Compound, Symmetry, System, Theory, Result
Li3PSe4 (lithium tetraselenophosphate), #121, -, PBEsol, bulk elastic modulus 29 GPa
Ge3InMg4Sr2, #115, -, r2SCAN, Drude plasma energy ħΩ_p 3.83 eV; root-mean-square Fermi velocity 7.53 ×10⁵ m/s; λ × ρ_0 30.6 ×10⁻¹⁶ Ω m²; lowest Drude plasma frequency 0.74 eV; maximum plasma energy ħω_p 4.66 eV; ρλ product along the best axis 21.0 ×10⁻¹⁶ Ω m²
CMg2Sc6, #225, -, PBEsol, E_form -0.20 eV atom⁻¹
Ga3MgRh4, #166, -, r2SCAN, elastic tensor component C11 319 GPa; elastic tensor component C12 131 GPa; elastic tensor component C13 124 GPa; elastic tensor component C33 333 GPa; elastic tensor component C44 90.9 GPa; elastic tensor component C14 -1.1 GPa
I7SeV3, #1, -, r²SCAN+U+rVV10, E_above_hull 56 meV/atom; ρ_calc 5.25 g/cm^3; ΔE_f with SOC -0.566 eV atom⁻¹
ordered Si0.5Ge0.5, #187, +1.5% biaxial strain parallel to (10-10), HSE06, wavenumber of the lowest-lying optical phonon at the Brillouin zone centre (negative if imaginary) 68.38 cm^-1
As2BGa2Sb, #44, -, evGW@r²SCAN, calculated E_g 1.36 eV
OScY3, #221, -, r2SCAN, average volume per atom 23.5 Å3/atom